At the r2SCAN+rVV10 level, bilayer VNi2Te3 shows a normal stiffness of 54.2 GPa/nm, a tangential interface stiffness (K_t) of 15.9 GPa/nm and a van der Waals gap (nucleus to nucleus) of 3.156 Å.

According to r2SCAN+rVV10, the PtTe homobilayer has a normal stiffness of 107.5 GPa/nm, a tangential interface stiffness (K_t) of 42.8 GPa/nm and a van der Waals gap (nucleus to nucleus) of 2.743 Å.